1. Al₂CoSi (#36): r²SCAN total moment μ_tot 0.00 μB per formula unit